DFT results

[r2SCAN] MgTe2O5 (Pbcn): percentage lattice strain Δa/a at 1% volume dilatation = 0.31, Δb/b (%) per 1% ΔV/V = 0.33, % change in c per 1% change in cell volume = 0.36
[r2SCAN] wurtzite ZnSe (P63mc): percentage lattice strain Δa/a at 1% volume dilatation = 0.35, % change in c per 1% change in cell volume = 0.30
[r2SCAN] primitive tetragonal Rh₄YB₄: percentage lattice strain Δa/a at 1% volume dilatation = 0.33, % change in c per 1% change in cell volume = 0.34
[r2SCAN+rVV10] Ga4AlSb5 (R3m): percentage lattice strain Δa/a at 1% volume dilatation = 0.34, % change in c per 1% change in cell volume = 0.33
[r2SCAN] CaPtSn (Pnma): percentage lattice strain Δa/a at 1% volume dilatation = 0.49, Δb/b (%) per 1% ΔV/V = 0.31, % change in c per 1% change in cell volume = 0.20
[r2SCAN] rubidium hexafluorogermanate (No. 164): percentage lattice strain Δa/a at 1% volume dilatation = 0.26, % change in c per 1% change in cell volume = 0.48
[r2SCAN] SrSi₇P₁₀ (No. 1): percentage lattice strain Δa/a at 1% volume dilatation = 0.28, Δb/b (%) per 1% ΔV/V = 0.34, % change in c per 1% change in cell volume = 0.38
[r2SCAN] MgCuLaSe₃ (No. 11): percentage lattice strain Δa/a at 1% volume dilatation = 0.50, Δb/b (%) per 1% ΔV/V = 0.23, % change in c per 1% change in cell volume = 0.23
[r2SCAN+rVV10] sulfur (No. 154): percentage lattice strain Δa/a at 1% volume dilatation = 0.48, % change in c per 1% change in cell volume = 0.05
[r2SCAN+rVV10] SbSe₂ (No. 12): percentage lattice strain Δa/a at 1% volume dilatation = 0.53, Δb/b (%) per 1% ΔV/V = 0.19, % change in c per 1% change in cell volume = 0.50
[r2SCAN] CFTS (No. 121): percentage lattice strain Δa/a at 1% volume dilatation = 0.31, % change in c per 1% change in cell volume = 0.39
[r2SCAN] SnIrHf (No. 189): percentage lattice strain Δa/a at 1% volume dilatation = 0.26, % change in c per 1% change in cell volume = 0.47
[r2SCAN+rVV10] ordered Mg₀.₅Cd₀.₅Te₀.₂₅Se₀.₇₅ (No. 5): percentage lattice strain Δa/a at 1% volume dilatation = 0.33, Δb/b (%) per 1% ΔV/V = 0.33, % change in c per 1% change in cell volume = 0.34
[r2SCAN] RuMg₂Er₂ (No. 139): percentage lattice strain Δa/a at 1% volume dilatation = 0.16, % change in c per 1% change in cell volume = 0.69
[r2SCAN+rVV10] InBiS₃ (No. 11): percentage lattice strain Δa/a at 1% volume dilatation = 0.38, Δb/b (%) per 1% ΔV/V = 0.18, % change in c per 1% change in cell volume = 0.41
[r2SCAN+rVV10] hafnium tritelluride (No. 11): percentage lattice strain Δa/a at 1% volume dilatation = 0.20, Δb/b (%) per 1% ΔV/V = 0.24, % change in c per 1% change in cell volume = 0.54
[r2SCAN] Ni2Si (Pnma): percentage lattice strain Δa/a at 1% volume dilatation = 0.55, Δb/b (%) per 1% ΔV/V = 0.21, % change in c per 1% change in cell volume = 0.24
[r2SCAN] GaMgN (No. 129): percentage lattice strain Δa/a at 1% volume dilatation = 0.39, % change in c per 1% change in cell volume = 0.22
[r2SCAN] Cu₂C₃S₃ (No. 2): percentage lattice strain Δa/a at 1% volume dilatation = 0.71, Δb/b (%) per 1% ΔV/V = 0.21, % change in c per 1% change in cell volume = 0.25
[r2SCAN] La5Sn3C (P63/mcm) (remark: In frozen waves, with the same functional and other k-points, the mode nearest to the one at 22 cm⁻¹ lies at 34, so that frequency is doubtful): percentage lattice strain Δa/a at 1% volume dilatation = 0.26, % change in c per 1% change in cell volume = 0.48
[r2SCAN] Zn₂PN₃ (No. 36): percentage lattice strain Δa/a at 1% volume dilatation = 0.34, Δb/b (%) per 1% ΔV/V = 0.34, % change in c per 1% change in cell volume = 0.32
[r2SCAN] aluminum tetraoxycarbide (No. 36): percentage lattice strain Δa/a at 1% volume dilatation = 0.18, Δb/b (%) per 1% ΔV/V = 0.48, % change in c per 1% change in cell volume = 0.34
[r2SCAN] sinhalite (AlMgBO₄): percentage lattice strain Δa/a at 1% volume dilatation = 0.47, Δb/b (%) per 1% ΔV/V = 0.30, % change in c per 1% change in cell volume = 0.24
[r2SCAN] wollastonite-1A (calcium metasilicate): percentage lattice strain Δa/a at 1% volume dilatation = 0.35, Δb/b (%) per 1% ΔV/V = 0.26, % change in c per 1% change in cell volume = 0.41
[r2SCAN] α-PtTi: percentage lattice strain Δa/a at 1% volume dilatation = 0.31, Δb/b (%) per 1% ΔV/V = 0.33, % change in c per 1% change in cell volume = 0.36
[r2SCAN+U] CrFeY₂O₆ (No. 14): percentage lattice strain Δa/a at 1% volume dilatation = 0.35, Δb/b (%) per 1% ΔV/V = 0.27, % change in c per 1% change in cell volume = 0.37
[r2SCAN] Mn5Si3-type Zr₅Si₃ (No. 193): percentage lattice strain Δa/a at 1% volume dilatation = 0.30, % change in c per 1% change in cell volume = 0.40
[r2SCAN] Pt₂Ca₂Ge (No. 15): percentage lattice strain Δa/a at 1% volume dilatation = 0.19, Δb/b (%) per 1% ΔV/V = 0.43, % change in c per 1% change in cell volume = 0.34
[r2SCAN] C14 Be₂Mo (No. 194): percentage lattice strain Δa/a at 1% volume dilatation = 0.33, % change in c per 1% change in cell volume = 0.33
[r2SCAN+rVV10] tantalum tetratelluride (No. 124): percentage lattice strain Δa/a at 1% volume dilatation = 0.34, % change in c per 1% change in cell volume = 0.32
[r2SCAN] CoScSi (No. 62): percentage lattice strain Δa/a at 1% volume dilatation = 0.37, Δb/b (%) per 1% ΔV/V = 0.27, % change in c per 1% change in cell volume = 0.36
[r2SCAN] Cu₂GeSeS₂ (No. 44): percentage lattice strain Δa/a at 1% volume dilatation = 0.33, Δb/b (%) per 1% ΔV/V = 0.32, % change in c per 1% change in cell volume = 0.35